DFT results

compound & space group & method & result \\
\hline
NbVW$_{2}$Si$_{2}$C$_{6}$ & Cm & PBEsol & unit cell volume (Z = 2) 282.6 Å³ \\
LiV$_{3}$O$_{8}$ (lithium trivanadate) & P2$_{1}$/m & LDA & unit cell volume (24 atoms) 254.6 Å³; volume per atom 10.61 Å³ \\
Sb2Se3 & Pnma & r2SCAN+D4 & unit cell volume 561.7 Å³; number of formula units Z 4 \\
SrNi$_{2}$Ge & Pmmn & r2SCAN & unit cell volume 152.4 Å³; number of atoms in the cell 8 \\
YNi$_{3}$Au$_{2}$ & P6/mmm & r2SCAN+rVV10 & unit cell volume 94.58 Å³; number of formula units Z 1 \\
Zr$_{4}$H$_{15}$ & I$\bar{4}$3d & r2SCAN & unit cell volume 525.9 Å³; number of atoms in the cell 76; volume per atom 6.920 Å³ \\
Hf$_{7}$O$_{8}$N$_{4}$ & P1 & r2SCAN+rVV10 & unit cell volume 225.0 Å³; number of atoms in the cell 19 \\
HfZrTiNi$_{3}$PdAs$_{4}$ & Pm & r2SCAN & unit cell volume 175.8 Å³; number of formula units Z 1 \\
TaTi2SiC4 & P3m1 & r2SCAN+D3(BJ) & unit cell volume (Z = 1) 100.5 Å³ \\
VTi$_{5}$ZrN$_{7}$ & R3m & MACE-MPA-0 (machine-learned potential) & unit cell volume (hexagonal axes) 411.4 Å³; number of atoms in the cell 42 \\
EuNi$_{2}$As$_{2}$ & I4/mmm & SevenNet-l3i5 (machine-learned potential) & unit cell volume (Z = 2) 171.3 Å³ \\
CsH2N & Cm & LDA & unit cell volume (Z = 2) 133.8 Å³ \\
CrMo$_{2}$C$_{2}$ & R$\bar{3}$m & HSE06 & unit cell volume (hexagonal axes) 164.7 Å³; number of formula units Z 3 \\
Zr$_{2}$RuNiBi$_{2}$ & I$\bar{4}$2d & r2SCAN & unit cell volume (Z = 4) 507.0 Å³ \\
hübnerite (manganese tungstate) & - & r2SCAN & unit cell volume (Z = 2) 136.8 Å³ \\
YbOBr (ytterbium oxybromide) & P4/nmm & r2SCAN+D4 & unit cell volume (6 atoms) 118.6 Å³ \\